First-principles data

Crystal  Symmetry  Method  Remark  Result
TiHf4N5  I4/mmm, no. 139  PET-MAD-S 1.6 (machine-learned potential)  -  unit cell volume 225.9 Å³; number of atoms in the cell 20
Hf2PSe2  R-3m  r2SCAN+rVV10  -  volume of the unit cell (hexagonal axes, Z = 3) 328.4 Å³
Cu3Ti  Pm-3m, no. 221  HISS  doubtful  volume of the unit cell (Z = 1) 55.45 Å³; volume per atom 13.86 Å³
Cd4Zr5  P4/mmm, no. 123  PBEsol  -  conventional cell volume 374.2 Å³; number of formula units Z 2
face-centered cubic Sr  -  PBEsol  -  unit cell volume 207.3 Å³; number of atoms in the cell 4
HfSe2  Pca21  HSE06  -  unit cell volume (Z = 4) 274.3 Å³
La2Co17  R-3m  r2SCAN  -  unit cell volume (hexagonal axes, 57 atoms) 750.7 Å³
TaWS4  P-6m2  rev-vdW-DF2  -  cell volume V (6 atoms) 111.9 Å³
HgZn4Te5  R3m  Stillinger-Weber (force field)  -  unit cell volume (hexagonal axes) 881.2 Å³; number of formula units Z 3
CoNi3  R-3m  PBEsol  -  volume of the unit cell (hexagonal axes) 124.6 Å³; number of formula units Z 3; volume per atom 10.38 Å³
rock-salt InN  -  MS2  -  unit-cell volume 100.0 Å³; number of atoms in the cell 8; volume per atom 12.50 Å³
V2F5  C2/c, no. 15  r2SCAN+U+rVV10  -  unit-cell volume (Z = 4) 332.6 Å³
In3Ba2Si  Amm2, no. 38  PBEsol  -  conventional cell volume (12 atoms) 385.8 Å³
AlCd2AgTe4  P1, no. 1  PBEsol  -  cell volume V 514.0 Å³; number of formula units Z 2; volume per atom 32.12 Å³
Ag4Y4Se3STe4  Pm, no. 6  MACE-MPA-0 (machine-learned potential)  -  unit cell volume 438.2 Å³; number of formula units Z 1; volume per atom 27.38 Å³
GaInO3  R3c, no. 161  PBEsol  -  cell volume V (hexagonal axes, Z = 6) 331.8 Å³; volume per atom 11.06 Å³
ZrNbW2N2  Amm2  PBEsol  -  unit-cell volume (Z = 2) 159.4 Å³
Zn5MgSb4  P-42m, no. 111  LDA  -  unit cell volume 244.9 Å³; number of formula units Z 1
HPOCl3AsF6  Pnma, no. 62  r2SCAN+rVV10  -  unit cell volume (Z = 4) 851.8 Å³
Ge3N4  I-43d, no. 220  MACE-MPA-0 (machine-learned potential)  -  volume of the conventional unit cell 329.9 Å³; number of formula units Z 4
MgCdW2O8  P2  PBEsol  -  volume of the conventional unit cell 141.4 Å³; number of atoms in the cell 12
CrPbLi2O4  I-42m, no. 121  PBEsol  -  conventional cell volume 190.9 Å³; number of formula units Z 2
HfGeSi2O8  P3  PBEsol  -  cell volume (Z = 1) 224.9 Å³; volume per atom 18.74 Å³
AlIn7P8  F-43m, no. 216  r2SCAN+rVV10  -  unit-cell volume 1585 Å³; number of formula units Z 4